DFT results

GaGeO₃ (space group P-31m) | HSE06 (on a learned potential's structures, which DFT didn't relax again where its forces were small, with any size correction from that potential's own relaxations, and in HSE06's lattice) | HSE06 diffusion barrier for interstitial copper along the most favourable path 0.226 eV